Calculated properties

hexagonal AuBiS2 [P-6m2] by PET-OMAD-S (machine-learned potential) => unit-cell volume (4 atoms) 108.5 Å³
tetragonal Sc6RhN4 [I4/mmm] by r2SCAN => conventional cell volume 295.0 Å³, number of atoms in the cell 22, volume per atom 13.41 Å³
monoclinic K2CeO3 [C2/m] by r2SCAN => volume of the unit cell 420.7 Å³, number of atoms in the cell 24, volume per atom 17.53 Å³
rutile (titanium dioxide) by PBEsol => volume of the conventional unit cell 61.98 Å³, number of atoms in the cell 6
orthorhombic Sr3Co2Rh2 [Immm] by r2SCAN => conventional cell volume (14 atoms) 342.4 Å³
fcc palladium by WC => unit cell volume (4 atoms) 58.23 Å³
tetragonal SnMgO2 [P4mm] by vdW-DF2 => unit-cell volume (4 atoms) 79.09 Å³
LaOAt [P4/nmm] by rev-vdW-DF2 => unit cell volume 165.8 Å³, number of atoms in the cell 6
trigonal W2ZrMoS8 [P3m1] by rVV10 => volume of the unit cell (Z = 1) 234.5 Å³
Na3LiSb2Se6 [C2/m] by r2SCAN => unit cell volume 576.2 Å³, number of atoms in the cell 24
tetragonal IrZnAl [I4mm] by HSE06 => unit-cell volume 82.44 Å³, number of formula units Z 2
ZrMnNi6 [P4/mmm] by r2SCAN => cell volume V (Z = 1) 96.56 Å³
tetragonal Sr2Ti2Bi2OF2 [I4/mmm] by SevenNet-l3i5 (machine-learned potential) => cell volume 374.5 Å³, number of formula units Z 2, volume per atom 20.80 Å³
cubic ZrPdAuTl [F-43m] by OFR2 => unit-cell volume 298.7 Å³, number of atoms in the cell 16
Ca3CoN3 [Cmcm] by r2SCAN => cell volume 420.0 Å³, number of atoms in the cell 28
PtAuZn [I4mm] by SCAN => cell volume V (Z = 2) 89.65 Å³
cubic tantalum (Ta) [Im-3m] by r2SCAN => unit cell volume 36.19 Å³, number of atoms in the cell 2
Ac2O2(SO4) [C2/c] by r2SCAN => unit cell volume (36 atoms) 542.2 Å³
monoclinic cuprous chromite (CuCrO2) [C2/m] by MACE-MPA-0 (machine-learned potential) (remark: doubtful) => unit cell volume (Z = 2) 92.57 Å³
tetragonal Mn2Ga3 [P4/m] by r2SCAN => conventional cell volume (10 atoms) 144.2 Å³
orthorhombic BaSrMgSb2 [Cmc2_1] by PBEsol => unit cell volume 691.5 Å³, number of atoms in the cell 20
hexagonal TaSi [P6_3/mmc] by MACE-MPA-0 (machine-learned potential) => cell volume V (4 atoms) 83.44 Å³
triclinic Cs2Ag2Cu2TaVTe8 [P1] by r2SCAN+rVV10 => conventional cell volume (16 atoms) 527.2 Å³
orthorhombic tantalum disilicide (TaSi2) [Fddd] by PBEsol => cell volume V 346.5 Å³, number of atoms in the cell 24